| crystal | symmetry | method | remark | result |
|---|---|---|---|---|
| VTi4TaC3 | P3m1, #156 | PBEsol | - | volume of the unit cell 112.9 Å³; number of atoms in the cell 9 |
| Sc6PtAu5 | Immm | r²SCAN | - | volume of the unit cell (24 atoms) 457.9 Å³ |
| dinickel phosphide | Fm-3m, #225 | r²SCAN | - | volume of the unit cell 140.7 Å³; number of formula units Z 4 |
| SrTl3Rb3Br8 | R-3m, #166 | r2SCAN+rVV10 | - | volume of the unit cell (hexagonal axes, Z = 3) 1811 Å³ |
| InCu4Ti | F-43m, #216 | PBE | - | volume of the unit cell (Z = 4) 342.7 Å³ |
| HgZn2S3 | P3m1 | LDA | - | volume of the unit cell (6 atoms) 122.3 Å³ |
| YbMnO2 | R-3m | PBE | not the ground state | volume of the unit cell (hexagonal axes, 12 atoms) 144.6 Å³ |
| AlGaInAs3 | Imm2, #44 | PBEsol | - | volume of the unit cell (12 atoms) 294.2 Å³; volume per atom 24.51 Å³ |
| TaPt8 | I4/mmm | PBEsol | - | volume of the unit cell 273.0 Å³; number of atoms in the cell 18; volume per atom 15.17 Å³ |
| AlGa2N3 | C222, #21 | HSE06 | - | volume of the unit cell 264.8 Å³; number of formula units Z 4 |
| BaSiGe | P2/c, #13 | r²SCAN | - | volume of the unit cell 320.6 Å³; number of atoms in the cell 12 |
| Cu2CaS2 | P-3m1, #164 | HSE06 | - | volume of the unit cell 87.40 Å³; number of atoms in the cell 5; volume per atom 17.48 Å³ |